[r²SCAN+rVV10] Be4Si3S10 [C222, #21]: heat of formation = -0.9 eV/atom
[PET-OMat-S (machine-learned potential)] Cd3Zn2Se3S2 [Cm]: heat of formation = -0.7 eV/atom
[rSCAN] Ta2WVP4 [P-6m2] (remark: doubtful: it includes the strain energy of another functional's geometry): heat of formation = -0.9 eV/atom
[r2SCAN] ScZr2Zn2 [Cmcm, #63]: heat of formation = -0.3 eV/atom
[r²SCAN+rVV10] Ac4ThP5 [I4/m]: heat of formation = -1.7 eV/atom
[rev-vdW-DF2] Ti2SnZrS8 [P3m1, #156]: heat of formation = -1.3 eV/atom
[r²SCAN+rVV10] Ba2GaSe3 [P2_1, #4]: heat of formation = -1.8 eV/atom
[r2SCAN] Cs2HgF5 [P4/mmm, #123]: heat of formation = -2.2 eV/atom